Computed values

## As3Fe2La2 in P2/c, #13
DFT (r2SCAN) results
unit cell volume (Z = 2): 324.2 Å³

## AlCuNiTi in P-3m1, #164
DFT-PBEsol results
unit cell volume: 106.5 Å³
number of atoms in the cell: 8

## S3Se2Zn5 in I-4m2, #119
PET-OMAD-S (machine-learned potential) results
unit cell volume: 408.5 Å³
number of atoms in the cell: 20

## Ge2LaMn2 in I4/mmm, #139
DFT-PBE results
volume of the unit cell: 183.0 Å³
number of atoms in the cell: 10